Calculations on Cu2AuTaTe4 (P-42m) with r2SCAN yield a r2SCAN-calculated ε_inf of 9.22.
With r2SCAN, we obtain for Ag2P3 (C2/m) a r2SCAN-calculated ε_inf of 12.49.
With r2SCAN, we obtain for AgPbZrNbO6 (R3) a r2SCAN-calculated ε_inf of 5.77.
With r2SCAN, we obtain for CdGeAsP (I212121) a r2SCAN-calculated ε_inf of 12.39.